Simulation summary

formula  symmetry  method  bulk modulus [GPa]
Ca₃Ag₃AsP₂  P6̄2m, no. 189  r²SCAN  71